Computed values

* UErC2 (No. 166): DFT-r2SCAN (remark: 4f levels left out) theoretical E_g 0.00 eV
* Ba6K3SbAs2O3 (No. 12): DFT-PBEsol V/N 28.5 A^3/atom
* Au7PdCu (No. 163): PET-OMAD-S (machine-learned potential) formation energy -0.03 eV/atom
* AgSrTeF (No. 129), (100) face, d_slab = 10.7 Å: DFT-PBEsol valence band maximum below the vacuum level 3.34 eV
* Ga6Se5S (P3m1): HSE06+D3(BJ) formation energy -0.69 eV/atom
* C24H22Cl2N4O6 (No. 2): r2SCAN+rVV10 V/N 9.4 A^3/atom
* PbSiP2 (No. 156), -3% (0001) biaxial strain: rev-vdW-DF2 near-Fermi-level density of states (DOS, window half-width ≈ 0.2 eV) 0.152 states/eV per atom, mean carrier speed at the Fermi energy 2.985 10⁵ m/s, elastic strain energy 19.66 meV per atom, average of the two in-plane principal stresses (tension taken as positive) -4.073 GPa
* ZrSiSb (No. 129): DFT-r2SCAN L* value 75, CIE 1976 a* coordinate -3, CIE 1976 b* coordinate -3, colour coordinate C* (CIELAB) 4
* UK2F6 (No. 189): r2SCAN+U splitting between the lowest CB and the next like-spin CB 0.00 eV, valence-band density-of-states effective mass 39 m₀, N_v at room temperature 6.1e+21 cm⁻³, energy offset ΔE to the next same-spin valence band 0.08 eV
* GaScLa2O6 (No. 14), 600 K: DFT-r2SCAN lattice thermal conductivity (κ_l) along [100] 2.8 W m⁻¹ K⁻¹, κ_L,b 2.3 W m⁻¹ K⁻¹, phonon thermal conductivity parallel to c 2.7 W m⁻¹ K⁻¹
* Ba4Sn3O10 (I4/mmm): DFT-r2SCAN upper limit of the phonon spectrum 742 cm^-1, highest Γ-point LO phonon wavenumber 699 cm^-1, phonon band centre 280 cm^-1, equivalent Debye temperature for the first phonon frequency moment 538 K, largest phonon band gap 42 cm^-1, ZPVE 52.1 meV per atom
* Ni3Se2(10-11) (R32)/Zn2SnO4(001) (Imma) [spinel (100)] junction: r2SCAN+rVV10 (remark: this method failed a lab check: work of separation) work of separation W_sep 1.02 J/m^2